Computed values

CaBi2Cl2 (R-3m); rev-vdW-DF2; formation energy per atom: -1.48 eV atom⁻¹
ordered Hf0.5Zr0.5O2 (P-4m2, no. 115), +2.4% uniaxial strain along [001]; SCAN; calculated band gap: 4.95 eV
Ca3Ga3SnGe2H3 (R3); GGA-PBEsol; harmonic average of the effective mass of holes over crystal directions: 0.198 mₑ; Hill shear modulus: 39.09 GPa; E_VRH: 94.09 GPa; maximum zone-centre vibrational frequency of the computational cell: 1219 cm-1; E_mix (ref. CaGaGeH and CaGaSnH, both P3m1): 5.632 meV per atom; polycrystalline Poisson's ratio ν (Hill average): 0.203
HfCo2Zn (Fm-3m, no. 225); r²SCAN; bulk modulus B: 143 GPa